Calculated properties

PBEsol, with HSE06's band energies gives cubic CoSSb in No. 198 an acoustic phonon contribution to electron resistivity (to the nearest 5%) of 5 %, an electron momentum scattering time of 41 fs, an electron mobility μ_e along the most favorable axis, from full electron–phonon matrix elements of 47 cm²/Vs, a thermopower magnitude at an electron density of 10¹⁸ cm⁻³ from the same model of 590 uV/K, a HSE06 electron DOS effective mass of 2.95 m₀ and an acoustic-phonon contribution to the hole resistivity, to the nearest 5% of 5 %.
r2SCAN predicts that orthorhombic MgO₃Te in No. 62 has a Bader volume averaged over Mg sites of 4.9 Å³, a Bader volume averaged over Te sites of 14.7 Å³ and a Bader volume averaged over O sites of 13.7 Å³.
HSE06 + SOC predicts that holes in cubic Ag2O in Pn-3m has a maximum power factor divided by relaxation time at 300 K of 8.2 ×10¹⁰ W/(m K² s), a maximum power factor divided by relaxation time at 600 K of 27 ×10¹⁰ W/(m K² s) and a maximum power factor divided by relaxation time at 900 K of 48 ×10¹⁰ W/(m K² s).
MACE-MPA-0 (machine-learned potential) predicts that rhombohedral BaLa₂Mn in No. 160 has a min. optical phonon freq. at Γ (imag. as negative) of 23.20 cm⁻¹.
PET-OMat-S (machine-learned potential) gives Heusler Rh₂SnZr in No. 225 an average volume per atom of 17 Å^3/atom.
rVV10 predicts that a nanosheet of monoclinic ordered WSe₀.₅Te₁.₅ in No. 10 (1L) has an electron effective mass of 0.38 m₀.
a dielectric-dependent hybrid + SOC gives K0.5Na0.5SbO3/PbTiO3 on GdScO3(001) a VBO (first layer − the second layer) of -1.65 eV, a calculated energy gap of the first layer of 2.19 eV and a calculated energy gap of the second layer of 2.42 eV.
r2SCAN+rVV10 gives monoclinic BaLa₄Te₅ in No. 12 a Bader volume averaged over Ba sites of 27.9 Å³, a Bader volume averaged over La sites of 25.2 Å³ and a Bader volume averaged over Te sites of 44.6 Å³.